First-principles data

[DFT-r2SCAN] orthorhombic Ta-Sn compound TaSn₂ (Fddd): volume of the unit cell = 1075 Å³, number of atoms in the cell = 48, volume per atom = 22.39 Å³
[BEEF-vdW] cubic titanium gallium carbide Ti₃GaC (Pm3̄m): volume of the unit cell = 72.17 Å³, number of atoms in the cell = 5
[r2SCAN+rVV10] rhombohedral lanthanum gallium aluminum oxide LaGaAl₂O₆ (R3): unit cell volume (hexagonal axes) = 310.1 Å³, number of formula units Z = 3
[DFT-r2SCAN] monoclinic Ti-Cd-In compound Ti₁₀CdIn (C2/m): volume of the conventional unit cell (Z = 2) = 425.8 Å³